| Compound | Space group | Theory | Result |
|---|---|---|---|
| Mn₂Pd₈Te | C2/m | r²SCAN | plasma frequency 3.10 eV; rms Fermi velocity 3.60 ×10⁵ m/s; resistivity times mean free path 20.4 ×10⁻¹⁶ Ω m²; lowest plasma frequency 2.90 eV; highest plasma frequency 3.26 eV; resistivity times mean free path along best axis 19.0 ×10⁻¹⁶ Ω m² |
| MgPtAu₂ | I-4m2 | r²SCAN | plasma frequency 6.51 eV; rms Fermi velocity 10.8 ×10⁵ m/s; resistivity times mean free path 12.7 ×10⁻¹⁶ Ω m²; lowest plasma frequency 5.76 eV; highest plasma frequency 7.80 eV; resistivity times mean free path along best axis 8.73 ×10⁻¹⁶ Ω m² |
| CrTi2S4 | C2/m | r²SCAN | plasma frequency 2.05 eV; rms Fermi velocity 3.03 ×10⁵ m/s; resistivity times mean free path 37.9 ×10⁻¹⁶ Ω m²; lowest plasma frequency 1.24 eV; highest plasma frequency 2.71 eV; resistivity times mean free path along best axis 23.4 ×10⁻¹⁶ Ω m² |
| MgVNi₆ | P4/mmm | r²SCAN | plasma frequency 2.54 eV; rms Fermi velocity 2.13 ×10⁵ m/s; resistivity times mean free path 20.8 ×10⁻¹⁶ Ω m²; lowest plasma frequency 1.93 eV; highest plasma frequency 2.79 eV; resistivity times mean free path along best axis 18.8 ×10⁻¹⁶ Ω m² |
| LaAuGa | P-6m2 | r²SCAN | plasma frequency 2.95 eV; rms Fermi velocity 4.00 ×10⁵ m/s; resistivity times mean free path 26.7 ×10⁻¹⁶ Ω m²; lowest plasma frequency 2.87 eV; highest plasma frequency 2.99 eV; resistivity times mean free path along best axis 22.2 ×10⁻¹⁶ Ω m² |
| AgCu₂TeS | P2₁/m | r²SCAN | plasma frequency 2.71 eV; rms Fermi velocity 3.30 ×10⁵ m/s; resistivity times mean free path 24.2 ×10⁻¹⁶ Ω m²; lowest plasma frequency 1.80 eV; highest plasma frequency 3.19 eV; resistivity times mean free path along best axis 17.3 ×10⁻¹⁶ Ω m² |
| Mg2Pd2Si3 | C2/m | r²SCAN | plasma frequency 5.56 eV; rms Fermi velocity 8.20 ×10⁵ m/s; resistivity times mean free path 13.6 ×10⁻¹⁶ Ω m²; lowest plasma frequency 5.34 eV; highest plasma frequency 5.75 eV; resistivity times mean free path along best axis 12.8 ×10⁻¹⁶ Ω m² |
| Hf2Co12P7 | P-6 | r²SCAN | plasma frequency 0.81 eV; rms Fermi velocity 1.01 ×10⁵ m/s; resistivity times mean free path 92.4 ×10⁻¹⁶ Ω m²; lowest plasma frequency 0.78 eV; highest plasma frequency 0.87 eV; resistivity times mean free path along best axis 64.5 ×10⁻¹⁶ Ω m² |
| La₄Rh₂Ag | Cc | r²SCAN | plasma frequency 1.58 eV; rms Fermi velocity 1.77 ×10⁵ m/s; resistivity times mean free path 38.4 ×10⁻¹⁶ Ω m²; lowest plasma frequency 1.35 eV; highest plasma frequency 1.87 eV; resistivity times mean free path along best axis 29.7 ×10⁻¹⁶ Ω m² |
| Cr₂BeB₂ | P4/mbm | r²SCAN | plasma frequency 2.71 eV; rms Fermi velocity 2.72 ×10⁵ m/s; resistivity times mean free path 19.3 ×10⁻¹⁶ Ω m²; lowest plasma frequency 2.58 eV; highest plasma frequency 2.78 eV; resistivity times mean free path along best axis 18.7 ×10⁻¹⁶ Ω m² |
| Cr₂Co₃Ir₃ | Amm2 | r²SCAN | plasma frequency 3.62 eV; rms Fermi velocity 2.66 ×10⁵ m/s; resistivity times mean free path 12.0 ×10⁻¹⁶ Ω m²; lowest plasma frequency 3.44 eV; highest plasma frequency 3.75 eV; resistivity times mean free path along best axis 11.5 ×10⁻¹⁶ Ω m² |
| LaIrSn₂ | Cmcm | r²SCAN | plasma frequency 3.64 eV; rms Fermi velocity 6.28 ×10⁵ m/s; resistivity times mean free path 23.8 ×10⁻¹⁶ Ω m²; lowest plasma frequency 3.48 eV; highest plasma frequency 3.84 eV; resistivity times mean free path along best axis 21.7 ×10⁻¹⁶ Ω m² |
| TaW₄Mo | P2₁/m | r²SCAN | plasma frequency 6.36 eV; rms Fermi velocity 8.34 ×10⁵ m/s; resistivity times mean free path 10.7 ×10⁻¹⁶ Ω m²; lowest plasma frequency 6.15 eV; highest plasma frequency 6.47 eV; resistivity times mean free path along best axis 10.5 ×10⁻¹⁶ Ω m² |
| SrCuAu | P-6m2 | r²SCAN | plasma frequency 5.09 eV; rms Fermi velocity 8.41 ×10⁵ m/s; resistivity times mean free path 16.5 ×10⁻¹⁶ Ω m²; lowest plasma frequency 4.06 eV; highest plasma frequency 5.54 eV; resistivity times mean free path along best axis 14.4 ×10⁻¹⁶ Ω m² |
| Ra₂CdRuO₆ | Fm-3m | r²SCAN | plasma frequency 0.91 eV; rms Fermi velocity 1.09 ×10⁵ m/s; resistivity times mean free path 68.4 ×10⁻¹⁶ Ω m² |
| Ba₂Pd₆GaSb | R-3m | r²SCAN | plasma frequency 1.05 eV; rms Fermi velocity 2.52 ×10⁵ m/s; resistivity times mean free path 147 ×10⁻¹⁶ Ω m²; lowest plasma frequency 0.81 eV; highest plasma frequency 1.15 eV; resistivity times mean free path along best axis 131 ×10⁻¹⁶ Ω m² |
| CaY₂As₂ | P4/mbm | r²SCAN | plasma frequency 1.43 eV; rms Fermi velocity 3.52 ×10⁵ m/s; resistivity times mean free path 89.4 ×10⁻¹⁶ Ω m²; lowest plasma frequency 1.13 eV; highest plasma frequency 1.56 eV; resistivity times mean free path along best axis 76.7 ×10⁻¹⁶ Ω m² |
| MgPt₃ | I4/mmm | r²SCAN | plasma frequency 4.04 eV; rms Fermi velocity 3.49 ×10⁵ m/s; resistivity times mean free path 12.1 ×10⁻¹⁶ Ω m²; lowest plasma frequency 2.69 eV; highest plasma frequency 4.56 eV; resistivity times mean free path along best axis 9.37 ×10⁻¹⁶ Ω m² |
| La3Mg2In3 | Immm | r²SCAN | plasma frequency 2.13 eV; rms Fermi velocity 3.12 ×10⁵ m/s; resistivity times mean free path 37.9 ×10⁻¹⁶ Ω m²; lowest plasma frequency 1.94 eV; highest plasma frequency 2.34 eV; resistivity times mean free path along best axis 32.8 ×10⁻¹⁶ Ω m² |
| Mn₆GaGe | P-6m2 | r²SCAN | plasma frequency 2.98 eV; rms Fermi velocity 2.75 ×10⁵ m/s; resistivity times mean free path 16.1 ×10⁻¹⁶ Ω m²; lowest plasma frequency 2.69 eV; highest plasma frequency 3.11 eV; resistivity times mean free path along best axis 14.8 ×10⁻¹⁶ Ω m² |
| Na₂Cr₂VTe₆ | C2/m | r2SCAN+rVV10 | plasma frequency 2.12 eV; rms Fermi velocity 4.22 ×10⁵ m/s; resistivity times mean free path 50.9 ×10⁻¹⁶ Ω m²; lowest plasma frequency 0.44 eV; highest plasma frequency 2.75 eV; resistivity times mean free path along best axis 31.6 ×10⁻¹⁶ Ω m² |
| Pt₂RhSe₆ | C2/m | r2SCAN+rVV10 | plasma frequency 3.04 eV; rms Fermi velocity 5.99 ×10⁵ m/s; resistivity times mean free path 33.9 ×10⁻¹⁶ Ω m²; lowest plasma frequency 2.43 eV; highest plasma frequency 3.60 eV; resistivity times mean free path along best axis 23.8 ×10⁻¹⁶ Ω m² |
| Mg₅RhAu₄ | P4/mmm | r²SCAN | plasma frequency 6.44 eV; rms Fermi velocity 9.77 ×10⁵ m/s; resistivity times mean free path 12.5 ×10⁻¹⁶ Ω m²; lowest plasma frequency 5.45 eV; highest plasma frequency 6.89 eV; resistivity times mean free path along best axis 11.2 ×10⁻¹⁶ Ω m² |
| Li₂Ta₃N₅ | C2/m | r²SCAN | plasma frequency 3.65 eV; rms Fermi velocity 5.86 ×10⁵ m/s; resistivity times mean free path 23.3 ×10⁻¹⁶ Ω m²; lowest plasma frequency 2.55 eV; highest plasma frequency 4.95 eV; resistivity times mean free path along best axis 14.6 ×10⁻¹⁶ Ω m² |
| SrAuGe | P-6m2 | r²SCAN | plasma frequency 4.61 eV; rms Fermi velocity 6.54 ×10⁵ m/s; resistivity times mean free path 16.7 ×10⁻¹⁶ Ω m²; lowest plasma frequency 3.71 eV; highest plasma frequency 4.99 eV; resistivity times mean free path along best axis 16.0 ×10⁻¹⁶ Ω m² |
| Ni₃TiTe₄ | P-43m | r²SCAN | plasma frequency 2.73 eV; rms Fermi velocity 2.90 ×10⁵ m/s; resistivity times mean free path 21.3 ×10⁻¹⁶ Ω m² |
| MnZn₁₅ | P-6m2 | r²SCAN | plasma frequency 5.92 eV; rms Fermi velocity 9.74 ×10⁵ m/s; resistivity times mean free path 15.0 ×10⁻¹⁶ Ω m²; lowest plasma frequency 5.69 eV; highest plasma frequency 6.03 eV; resistivity times mean free path along best axis 14.1 ×10⁻¹⁶ Ω m² |
| Y₃Ag₃Ge₂Si | P-62m | r²SCAN | plasma frequency 1.25 eV; rms Fermi velocity 3.59 ×10⁵ m/s; resistivity times mean free path 124 ×10⁻¹⁶ Ω m²; lowest plasma frequency 0.82 eV; highest plasma frequency 1.83 eV; resistivity times mean free path along best axis 62.3 ×10⁻¹⁶ Ω m² |
| TaCu₅Zn₄ | P4/mmm | r²SCAN | plasma frequency 6.88 eV; rms Fermi velocity 8.07 ×10⁵ m/s; resistivity times mean free path 8.98 ×10⁻¹⁶ Ω m²; lowest plasma frequency 5.32 eV; highest plasma frequency 7.54 eV; resistivity times mean free path along best axis 7.46 ×10⁻¹⁶ Ω m² |
| BaPdCu5P2 | P4/mmm | r²SCAN | plasma frequency 3.64 eV; rms Fermi velocity 4.63 ×10⁵ m/s; resistivity times mean free path 20.1 ×10⁻¹⁶ Ω m²; lowest plasma frequency 2.26 eV; highest plasma frequency 4.16 eV; resistivity times mean free path along best axis 15.6 ×10⁻¹⁶ Ω m² |
| Zr₄AlSnC₂ | P-6m2 | r²SCAN | plasma frequency 3.94 eV; rms Fermi velocity 6.04 ×10⁵ m/s; resistivity times mean free path 19.5 ×10⁻¹⁶ Ω m²; lowest plasma frequency 2.96 eV; highest plasma frequency 4.35 eV; resistivity times mean free path along best axis 16.4 ×10⁻¹⁶ Ω m² |
| Ti₂Fe₂CoIrGa₂ | P-4m2 | r²SCAN | plasma frequency 0.67 eV; rms Fermi velocity 2.11 ×10⁵ m/s; resistivity times mean free path 261 ×10⁻¹⁶ Ω m²; lowest plasma frequency 0.64 eV; highest plasma frequency 0.69 eV; resistivity times mean free path along best axis 240 ×10⁻¹⁶ Ω m² |